Computed values

Within r²SCAN, BaSn<sub>4</sub> (#139) is found to have a volume-normalised absorption cross-section of a small spherical particle in water over 400–700 nm of 12 μm²/μm³ and a volume-normalised absorption cross-section of a small spherical particle in water over 700–1350 nm of 3.9 μm²/μm³.
Within r²SCAN, ScIrGa<sub>2</sub> (#63) is found to have a volume-normalised absorption cross-section of a small spherical particle in water over 400–700 nm of 17 μm²/μm³ and a volume-normalised absorption cross-section of a small spherical particle in water over 700–1350 nm of 5.7 μm²/μm³.
Within r²SCAN, La<sub>3</sub>N<sub>2</sub>S (#164) is found to have a volume-normalised absorption cross-section of a small spherical particle in water over 400–700 nm of 5.2 μm²/μm³ and a volume-normalised absorption cross-section of a small spherical particle in water over 700–1350 nm of 24 μm²/μm³.
SrPd2B2C (I4/mmm) was studied in r²SCAN, where its volume-normalised absorption cross-section of a small spherical particle in water over 400–700 nm equals 15 μm²/μm³ and its volume-normalised absorption cross-section of a small spherical particle in water over 700–1350 nm equals 7.6 μm²/μm³.